Compound; Symmetry; System; Theory; Remark; Result
MgScGaO4; Imma; N on O's site, site 8i at 0.24 0.25 0.0; r2SCAN with HSE06 band edges; -; spectral width of the emission at T = 300 K (e⁻ capture, initial q = 0) 0.66 eV
CaCuSF; P4/nmm; F vacancy; r2SCAN with HSE06 band edges; -; emission bandwidth at 300 K for hole capture by a center of charge 0 0.52 eV
Hf3N4; C2/m; Co on Hf's site, site 4i at 0.23 0 0.73; r2SCAN with HSE06 band edges; further charges may be stable; spectral width of the emission at T = 300 K (e⁻ capture, initial q = 0) 0.41 eV
PNF2; Cmc21; S on F's site; r2SCAN+rVV10 with HSE06 band edges; -; spectral width of the emission at T = 300 K (e⁻ capture, initial q = 0) 0.71 eV
chekhovichite (Bi2Te2O5(TeO3)2); -; N dopant on an O site (N(O)), Wyckoff 4e, x = 0.37, y = 0.52, z = 0.04; r2SCAN with HSE06 band edges; -; spectral width of the emission at T = 300 K (e⁻ capture, initial q = 0) 0.63 eV
KZn2(BO3)Cl2; R32, No. 155; F dopant on an O site (F(O)); r2SCAN with HSE06 band edges; -; emission bandwidth at 300 K for hole capture by a center of charge -1 0.68 eV
zircon-type HfSiO4; -; Al dopant on a Si site (Al(Si)); HSE06; further charges may be stable; spectral width of the emission at T = 300 K (e⁻ capture, initial q = 0) 0.74 eV
PdB2O4; I-42d; substitutional erbium on the palladium site, Wyckoff position 4a (0, 0, 0); r2SCAN with HSE06 band edges; further charges may be stable; emission bandwidth at 300 K for hole capture by a center of charge 0 0.56 eV
Ca2GeSiN4; I-4, No. 82; O dopant on a N site (O(N)); r2SCAN with HSE06 band edges; -; emission bandwidth at 300 K for hole capture by a center of charge -1 0.64 eV
C22H14; P2_1, No. 4; B dopant on a C site (B(C)), crystallographic site 2a located at 0.18, 0.66, 0.23; r2SCAN+rVV10 with HSE06 band edges; -; spectral width of the emission at T = 300 K (e⁻ capture, initial q = 0) 0.29 eV
BaZnGaF7; P21/c; F vacancy, site 4e at 0.02 0.52 0.73; r2SCAN with HSE06 band edges; further charges may be stable; emission bandwidth at 300 K for hole capture by a center of charge -1 0.87 eV
Ca5Si2N6; C2/m, No. 12; N vacancy (V(N)), 4i position, fractional coordinates 0.36, 0, 0.07; r2SCAN with HSE06 band edges; further charges may be stable; emission bandwidth at 300 K for hole capture by a center of charge -1 0.56 eV
Al4GeO8; C2/m, No. 12; interstitial Ge (Ge(i)); r2SCAN with HSE06 band edges; further charges may be stable; emission bandwidth at 300 K for hole capture by a center of charge 0 0.77 eV
ordered Ga0.5Al0.5N; P3m1, No. 156; Ga vacancy (V(Ga)); r2SCAN with HSE06 band edges; -; spectral width of the emission at T = 300 K (e⁻ capture, initial q = 0) 0.46 eV
Ba2HfTiO6; P4mm, No. 99; Hf vacancy (V(Hf)); r2SCAN with HSE06 band edges; further charges may be stable; spectral width of the emission at T = 300 K (e⁻ capture, initial q = 0) 0.74 eV
ordered Sn0.5Ge0.5O2; I4_1md, No. 109; Al dopant on a Sn site (Al(Sn)); r2SCAN with HSE06 band edges; further charges may be stable; spectral width of the emission at T = 300 K (e⁻ capture, initial q = 0) 0.66 eV
3C-SiC; F-43m; Nb on Si's site; r2SCAN with HSE06 band edges; further charges may be stable; emission bandwidth at 300 K for hole capture by a center of charge 0 0.39 eV
YSi3N5; P2_12_12_1, No. 19; Y vacancy (V(Y)); r2SCAN with HSE06 band edges; -; spectral width of the emission at T = 300 K (e⁻ capture, initial q = -2) 0.63 eV
brannerite-type ZnV2O6; C2/m; Ni on Zn's site; HSE06; -; emission bandwidth at 300 K for hole capture by a center of charge -1 0.67 eV
zinc-blende GaAs; F-43m; Au on Ga's site; DD-RSH-CAM; further charges may be stable; emission bandwidth at 300 K for hole capture by a center of charge -2 0.21 eV
BPS4; I222, No. 23; Si dopant on a B site (Si(B)); r2SCAN+rVV10 with HSE06 band edges; -; emission bandwidth at 300 K for hole capture by a center of charge 0 0.62 eV
chalcopyrite ZnSiP2; I-42d; As on Si's site; r2SCAN with HSE06 band edges; -; emission bandwidth at 300 K for hole capture by a center of charge 0 0.25 eV
rutile TiO2; -; O vacancy (V(O)); HSE06; further charges may be stable; emission bandwidth at 300 K for hole capture by a center of charge +1 0.62 eV
ZrSnS3; Pnma, No. 62; interstitial Zr (Zr(i)); r2SCAN+rVV10 with HSE06 band edges; further charges may be stable; spectral width of the emission at T = 300 K (e⁻ capture, initial q = +4) 0.31 eV